DFT results

- In2PAs (P-4m2): PET-OMAD-S (machine-learned potential) wavenumber of the lowest-lying optical phonon at the Brillouin zone centre (negative if imaginary) 58.00 cm^-1, coefficient of linear expansion at 300 K averaged over the three principal axes 4.632 10⁻⁶/K, Grüneisen constant γ at 300 K 0.570, isobaric heat capacity C_p at T = 300 K 93.16 J/(mol K), third-law entropy at 298.15 K 143.08 J/(mol K)
- wurtzite BN: GGA-PBE third-law entropy at 298.15 K 6.932 J/(mol K); vs lab value: BN (phase not stated): standard entropy = 14.8 J/(mol K) (298 K)
- FeSr₄O₅ (Pmmm): harmonic phonons (r2SCAN+U+rVV10, with PBEsol+U's Born charges) r2SCAN+U top-to-bottom frequency ratio of the first phonon gap (1 if gapless) 1.21, r2SCAN+U ZPE 45.3 meV/atom, vibrational entropy at 298 K (r2SCAN+U) 262 J/(mol K), C_V at 298 K (harmonic, r²SCAN+U) 218 J/(mol K)
- B1 LaSe: PET-OMAD-S (machine-learned potential) coefficient of linear expansion at 300 K averaged over the three principal axes 7.586 10⁻⁶/K, Grüneisen constant γ at 300 K 1.320, isobaric heat capacity C_p at T = 300 K 48.88 J/(mol K), third-law entropy at 298.15 K 83.92 J/(mol K); vs lab value: heat capacity = 11.757 cal/(mol K) (298 K), standard entropy = 19.4 cal/(mol K) (298 K)
- Pd₂Ta (Immm): PET-OMAD-S (machine-learned potential) wavenumber of the lowest-lying optical phonon at the Brillouin zone centre (negative if imaginary) 116.0 cm^-1, coefficient of linear expansion at 300 K averaged over the three principal axes 9.395 10⁻⁶/K, Grüneisen constant γ at 300 K 2.320, isobaric heat capacity C_p at T = 300 K 73.17 J/(mol K), third-law entropy at 298.15 K 108.21 J/(mol K)
- VAlB4 (Immm): r2SCAN, harmonic, at constant volume constant-volume heat capacity at 298 K (r2SCAN, harmonic approximation) 89.4 J/(mol K)
- RuTaSb (F4̄3m): PET-OMAD-S (machine-learned potential) wavenumber of the lowest-lying optical phonon at the Brillouin zone centre (negative if imaginary) 155.6 cm^-1, coefficient of linear expansion at 300 K averaged over the three principal axes 4.582 10⁻⁶/K, Grüneisen constant γ at 300 K 1.227, isobaric heat capacity C_p at T = 300 K 71.31 J/(mol K), third-law entropy at 298.15 K 102.57 J/(mol K)
- PdBa₂Te (R3̄m): r2SCAN+rVV10, harmonic, at constant volume constant-volume heat capacity at 298 K (r2SCAN, harmonic approximation) 98.8 J/(mol K)
- MgLu₂Se₄ (Imma), element: Mg: a learned potential, harmonic, at constant volume, on a structure that the potential relaxed and DFT didn't lattice specific heat C_v at 298 K (harmonic phonons, ML potential) 167.3 J/(mol K)
- TmCsS₂ (P6₃/mmc): self-consistent phonons (a learned potential corrected by PBEsol, on DFT's structure as the potential relaxed it when warm) dynamical stabilization temperature (SCPH, PBEsol-corrected potential) 0.0 K, static frequency of the softest cell-doubling phonon at 300 K (SCPH, PBEsol-corrected potential) 21 cm^-1, lowest static ω_opt(Γ) (SCPH, 300 K, PBEsol-corrected potential) 35 cm^-1, minimum static SCPH frequency in the superlattice at 300 K with a PBEsol-corrected potential 21 cm^-1, S_vib(300 K) from SCPH with a PBEsol-corrected MLIP 150.4 J/(mol K), lattice vibrational contribution to the free energy at 300 K within SCPH on a PBEsol-corrected potential -35.2 meV/atom
- ScBSe₃ (C2/m), element: B: a learned potential, harmonic, on a structure that the potential relaxed and DFT didn't ω_upper/ω_lower of the lowest phonon gap (MLIP, 1 if none) 1.1, zero-point energy from a machine-learned potential 46.0 meV/atom, harmonic lattice entropy at 298 K from ML force field phonons 148.5 J/(mol K), centroid of the B partial VDOS from a machine-learned force field (MLFF) 569 cm^-1, one-dimensional root-mean-square displacement of boron at 298 K (MLIP) 0.102 angstrom
- MnBO₃ (C2/c): PET-OMat, quasi-harmonic to first order, at constant pressure (on a structure that the potential relaxed and DFT didn't) heat capacity at constant pressure at 300 K by a learned potential 81.5 J/(mol K)
- Tb2Rh2In (Immm): a learned potential, quasi-harmonic to first order, at constant pressure, on a structure that the potential relaxed and DFT didn't heat capacity at constant pressure at 300 K by a learned potential 123.5 J/(mol K)
- wurtzite ZnSe: PET-OMAD-S (machine-learned potential) wavenumber of the lowest-lying optical phonon at the Brillouin zone centre (negative if imaginary) 54.42 cm^-1, coefficient of linear expansion at 300 K averaged over the three principal axes 8.922 10⁻⁶/K, CTE perpendicular to c at 300 K 8.996 10⁻⁶/K, linear thermal expansion coefficient parallel to the c axis at 300 K 8.775 10⁻⁶/K, Grüneisen constant γ at 300 K 0.969, isobaric heat capacity C_p at T = 300 K 47.70 J/(mol K); vs lab value: ZnSe (F-43m): linear thermal expansion coefficient = 7 10⁻⁶/K (298 K, approximate value), linear thermal expansion coefficient = 7.7 10⁻⁶/K (Kodak Irtran 4), Grüneisen parameter = 0.75 (high-temperature value, thermal expansion), heat capacity = 49 J/(mol K) (polycrystal, CVD)
- ordered ZnS₀.₅Te₀.₅ (P3m1): PET-OMAD-S (machine-learned potential) third-law entropy at 298.15 K 72.14 J/(mol K)
- ordered Mg₀.₅Zn₀.₅Se (P3m1): GGA-PBEsol isobaric heat capacity C_p at T = 300 K 46.76 J/(mol K), third-law entropy at 298.15 K 70.56 J/(mol K), n_∞ (orientational average) 2.445
- WV₃ (Fm3̄m): PET-OMAD-S (machine-learned potential) coefficient of linear expansion at 300 K averaged over the three principal axes 7.689 10⁻⁶/K, Grüneisen constant γ at 300 K 1.600, isobaric heat capacity C_p at T = 300 K 93.68 J/(mol K), third-law entropy at 298.15 K 120.20 J/(mol K)
- NiErH₃ (Pm3̄m): r2SCAN, harmonic r²SCAN-calculated S_vib at 298 K 90.5 J/(mol K), r2SCAN frequency of the softest cell-doubling mode (imaginary shown as negative) 72 cm^-1, highest optical phonon frequency at the Gamma point calculated with r2SCAN without LO/TO splitting 1183 cm^-1, centre of gravity of the r²SCAN vibrational density of states 576 cm^-1, r2SCAN zero-point vibrational energy 107.1 meV/atom, r2SCAN most negative phonon frequency (0 if no imaginary modes) 0 cm^-1
- GaLiF₃ (P1̄): PBEsol, harmonic, at constant volume PBEsol harmonic phonon heat capacity C_V at 298 K 104.5 J/(mol K)
- GaIn₂As₃ (I4̄m2): PET-OMAD-S (machine-learned potential) wavenumber of the lowest-lying optical phonon at the Brillouin zone centre (negative if imaginary) 50.41 cm^-1, coefficient of linear expansion at 300 K averaged over the three principal axes 7.839 10⁻⁶/K, Grüneisen constant γ at 300 K 0.877, isobaric heat capacity C_p at T = 300 K 143.04 J/(mol K), third-law entropy at 298.15 K 227.10 J/(mol K)
- NiSrN (P4₂/mmc): a learned potential, harmonic, on a structure that the potential relaxed and DFT didn't ω_upper/ω_lower of the lowest phonon gap (MLIP, 1 if none) 1.61, zero-point energy from a machine-learned potential 52.6 meV/atom, harmonic lattice entropy at 298 K from ML force field phonons 76.5 J/(mol K)
- ordered KI₀.₂₅Br₀.₇₅ (Pm3̄m): GGA-PBEsol coefficient of linear expansion at 300 K averaged over the three principal axes 42.50 10⁻⁶/K, Grüneisen constant γ at 300 K 1.672, isobaric heat capacity C_p at T = 300 K 52.28 J/(mol K), third-law entropy at 298.15 K 100.62 J/(mol K)
- rock salt SnSb: GGA-PBE coefficient of linear expansion at 300 K averaged over the three principal axes 20.16 10⁻⁶/K, Grüneisen constant γ at 300 K 2.250, isobaric heat capacity C_p at T = 300 K 51.92 J/(mol K), third-law entropy at 298.15 K 99.76 J/(mol K); vs lab value: SnSb (phase not stated): linear thermal expansion coefficient = 15.8 10⁻⁶/K (298 K)
- LiWH4 (I41/amd), element: H: PET-MAD, harmonic, at constant volume, on a structure that the potential relaxed and DFT didn't lattice specific heat C_v at 298 K (harmonic phonons, ML potential) 57.0 J/(mol K)